{"compound": "RbPoO2(OH)", "space_group": "P-1, triclinic", "method": "r2SCAN shifted to the HSE06 gap+SOC", "refractive index at long wavelengths": 1.90, "electronic permittivity": 3.60, "refractive index at 589 nm": 1.95, "birefringence at long wavelengths": 0.145, "birefringence at 589 nm": 0.172, "Abbe number": 22}
{"compound": "chalcopyrite CuInS2", "space_group": "I-42d", "measured": "bulk modulus = 71.1 GPa (chalcopyrite)", "method": "r2SCAN", "bulk modulus [GPa]": 74}